Calculated properties

We ran PET-OMAD-S (machine-learned potential) on AlSbTa6 in Pm-3, cubic and found that its volume of the unit cell (8 atoms) is 140.4 Å³.
When SrCo3AlGa in P63/mmc is calculated with r2SCAN, the unit cell volume is 195.7 Å³ and the number of formula units Z is 2.
We ran SevenNet-0+D3(BJ) (machine-learned potential) on ZrCl4 in P2/c and found that its cell volume V is 269.2 Å³ and its number of atoms in the cell is 10.
We ran HSE06 on HgF2 (mercuric fluoride) in Fm-3m, cubic and found that its cell volume V is 172.3 Å³ and its number of formula units Z is 4.
When SiSn in Pmma is calculated with GFN1-xTB (tight binding), the unit cell volume is 107.6 Å³, the number of formula units Z is 2 and the volume per atom is 26.90 Å³.
We ran PBEsol on S4Se3Zn7 in R3m, rhombohedral and found that its conventional cell volume (hexagonal axes) is 863.8 Å³ and its number of formula units Z is 3.
We ran SevenNet-l3i5+D3(BJ) (machine-learned potential) on LaYO3 (lanthanum yttrium oxide) in R3, rhombohedral and found that its volume of the unit cell (hexagonal axes, Z = 12) is 956.2 Å³.
When MgN3O9 in Cc, monoclinic is calculated with r2SCAN, the unit-cell volume (52 atoms) is 699.9 Å³.
When epsilon-titanium monoxide is calculated with r2SCAN, the unit cell volume is 61.55 Å³ and the number of atoms in the cell is 6.
When ordered Cd0.4Zn0.6S0.2Se0.8 in R3m, rhombohedral is calculated with r2SCAN, the unit-cell volume (hexagonal axes) is 732.2 Å³, the number of atoms in the cell is 30 and the volume per atom is 24.41 Å³.
When BeHgTe2 in P-4m2, tetragonal is calculated with r2SCAN+rVV10, the volume of the unit cell (Z = 1) is 112.2 Å³.
When Mn3O9TcTi2 in P3c1, trigonal is calculated with r2SCAN+U, the cell volume V is 325.2 Å³, the number of atoms in the cell is 30 and the volume per atom is 10.84 Å³.